First-principles data

Task: estimate the r2SCAN with hybrid band edges result for a-Lu2O3 in contact with Si (remark: a learned potential made the glass; this method failed its lab check).
Answer: conduction band offset (barrier for electrons) 1.777 eV and valence band offset (barrier for holes) 2.60 eV
Experimentally, the interface of Si with Lu2O3 has a conduction band offset of 2.1 eV (in size, ALD film on silicon). Experimentally, the interface of Si with Lu2O3 (amorphous) has a valence band offset of 2.6 eV (Si's edge is the higher, film, about 1 nm interfacial silicon oxide, internal photoemission).

Q: What does r2SCAN with HSE06 band edges give for an YC2/AlGaAs2(001) Schottky contact (remark: this method failed its lab check)?
A: The barrier height ΦBn is 0.70 eV and the barrier height ΦBp is 1.04 eV.

Q: What does r2SCAN+rVV10 with HSE06 band edges give for a P4/mcc TaTe4(100) contact on R3m MoS2(0001) (remark: this method failed a lab check: a barrier's change between two metals on one substrate)?
A: The barrier height ΦBn is 0.68 eV and the barrier height ΦBp is 0.73 eV.

Q: What does r2SCAN with HSE06 band edges give for Hf2Ga on c-BN(110) (remark: this method failed its lab check)?
A: The barrier height ΦBn is 3.26 eV and the barrier height ΦBp is 2.52 eV.

Q: What does r2SCAN with HSE06 band edges give for Mo on CdS(0001) (remark: this method failed a lab check: a barrier's change between two contacts on one III–V crystal; this method failed a lab check: a barrier's change between two nitrides or other such compounds on Si or Ge)?
A: The barrier height ΦBn is -0.06 eV and the barrier height ΦBp is 2.22 eV.

Task: estimate the r2SCAN with HSE06 band edges result for a Rh2Sb/Si(110) Schottky contact (remark: this method failed its lab check).
Answer: barrier height ΦBn 0.64 eV and barrier height ΦBp 0.48 eV

Q: What does r2SCAN+rVV10 with HSE06 band edges give for a P-3m1 PtSe2(0001) contact on Pn-3m Ag2O(110) (remark: this method failed a lab check: a barrier's change between two metals on one substrate)?
A: The barrier height ΦBn is 0.58 eV and the barrier height ΦBp is 0.45 eV.

Task: estimate the r2SCAN+rVV10 with HSE06 band edges result for a P21/m MoTe2(001) contact on R-3 Y6WO12(11-20) (remark: this method failed a lab check: a barrier's change between two metals on one substrate).
Answer: barrier height ΦBn 3.26 eV and barrier height ΦBp 1.16 eV

Task: estimate the r2SCAN+rVV10 with HSE06 band edges result for a Fm-3m Pt(100) contact on F-43m GaSb(110), lattice match 2 (remark: this method failed a lab check: a barrier's change between two metals on one substrate).
Answer: barrier height ΦBn 0.403 eV and barrier height ΦBp 0.211 eV

Task: estimate the r2SCAN with HSE06 band edges result for a PdGa/InGaAs2(001) Schottky contact (remark: this method failed its lab check).
Answer: barrier height ΦBn 0.07 eV and barrier height ΦBp 0.45 eV

Task: estimate the r2SCAN+rVV10 with HSE06 band edges result for 1L-InSe on a ZrTe2 electrode (remark: this method failed a lab check: a barrier's change between two contacts, against spectra).
Answer: barrier height ΦBn 0.959 eV and barrier height ΦBp 1.453 eV

Q: What does r2SCAN+rVV10 with HSE06 band edges give for a Fm-3m LaMg3(100) contact on P2/c ZnWO4(110) (remark: this method failed a lab check: a barrier's change between two metals on one substrate)?
A: The barrier height ΦBn is 0.50 eV and the barrier height ΦBp is 3.85 eV.

Task: estimate the r2SCAN+rVV10 with HSE06 band edges result for a Pm-3m Cu3Au(111) contact on P-3m1 La2O2Se(0001) (remark: this method failed a lab check: a barrier's change between two metals on one substrate).
Answer: barrier height ΦBn 1.63 eV and barrier height ΦBp 1.63 eV